First-principles data

MACE-MPA-0 (machine-learned potential) predicts that NiAl2B6 [R-3m] has a conventional cell volume (hexagonal axes) of 222.1 Å³ and a number of formula units Z of 3.